Simulation summary

Y2Ir3GaSi4 (C222), point defect Sn_Si (site 3 of 3), on 1 of 12 sublattice sites | HSE06 hybrid DFT | substitution energy: 0.7 eV
Ga6PSb5 (Pmm2), point defect Al_Ga (site 3 of 4), on 1 of 24 sublattice sites | HSE06 hybrid DFT | substitution energy: 0.0 eV
NbIr4Al5 (P4/mmm), point defect Ge_Al (site 3 of 3), on 1 of 20 sublattice sites | DFT (PBEsol) | substitution energy: 2.3 eV
Y2SnTe4 (P-1), point defect Pb_Sn, on 1 of 5 sublattice sites | DFT-LDA (remark: doubtful: it includes the strain energy of another functional's geometry) | substitution energy: -0.2 eV
ScAlGe (P4/nmm), point defect Ta_Sc, on 1 of 8 sublattice sites | DFT-LDA (remark: doubtful: it includes the strain energy of another functional's geometry) | substitution energy: 1.2 eV
Lu3Au3Sb4 (I-43d), point defect As_Sb, on 1 of 16 sublattice sites | GAM | substitution energy: 0.1 eV
SrTa2V2O11 (Cm), point defect Zr_V (site 2 of 2), on 1 of 4 sublattice sites | r²SCAN+D3(BJ)-ATM (remark: doubtful: the cell isn't fully relaxed) | substitution energy: 0.4 eV
MgCu2SnTe4 (I-42m), point defect Nb_Sn, on 1 of 4 sublattice sites | r2SCAN meta-GGA | substitution energy: 0.6 eV
SrAu2ZnGa (I-4m2), In substituting for Ga, 1 in 5 | AM05 (remark: doubtful: it includes the strain energy of another functional's geometry) | substitution energy: 0.2 eV
D019 WIr3 (P63/mmc), Ge substituting for W, 1 in 6 | DFT (PBEsol) | substitution energy: 1.1 eV
MnCo2Ge (Fm-3m), Cr substituting for Ge, 1 in 8 | r2SCAN meta-GGA (remark: doubtful: it includes the strain energy of another functional's geometry) | substitution energy: 1.5 eV
Rh3Zn (R-3m), point defect Au_Zn (site 2 of 2), on 1 of 9 sublattice sites | DFT (PBEsol) | substitution energy: 1.2 eV
alpha-SnS (Pnma), Be substituting for Sn, 1 in 16 | TM (remark: doubtful: it includes the strain energy of another functional's geometry) | substitution energy: 0.0 eV
La2AgF8 (C2/m), point defect Ba_La, on 1 of 6 sublattice sites | HSE06 hybrid DFT | substitution energy: 4.6 eV
ZrInSeS (R3m), point defect Nb_Zr, on 1 of 7 sublattice sites | r2SCAN meta-GGA (remark: doubtful: it includes the strain energy of another functional's geometry) | substitution energy: 1.7 eV
Mg2C (Fm-3m), Cd substituting for Mg, 1 in 32 | r²SCAN+rVV10 | substitution energy: 1.2 eV
A15 niobium-tin (Pm-3n), point defect Ge_Sn, on 1 of 8 sublattice sites | r²SCAN+rVV10+SOC | substitution energy: -0.4 eV
HfTa2WSi2 (Fmm2), point defect Al_Si, on 1 of 12 sublattice sites | rMS-RPBEl (remark: doubtful: it includes the strain energy of another functional's geometry) | substitution energy: 1.1 eV
Fe2TlSnO6 (R3), point defect Mn_Fe (site 2 of 2), on 1 of 8 sublattice sites | r²SCAN+rVV10 (remark: doubtful: it includes the strain energy of another functional's geometry) | substitution energy: -1.4 eV
Sr2Cr3As2O2 (C2), point defect Te_As, on 1 of 8 sublattice sites | HSE06 hybrid DFT (remark: doubtful: it includes the strain energy of another functional's geometry) | substitution energy: -0.1 eV
MgCu2SiSe4 (Pmn21), point defect Re_Si, on 1 of 4 sublattice sites | DFT (PBEsol) | substitution energy: 3.2 eV
enargite-type copper thiophosphate, point defect Mn_Cu (site 1 of 2), on 1 of 12 sublattice sites | r²SCAN+rVV10 | substitution energy: 0.0 eV
Ni2GaGeO6 (R3), In substituting for Ga, 1 in 4 | BEEF-vdW (remark: doubtful: it includes the strain energy of another functional's geometry) | substitution energy: 0.9 eV
WSi4C5 (R3m), Nb substituting for W, 1 in 4 | DFT (PBEsol) | substitution energy: -0.7 eV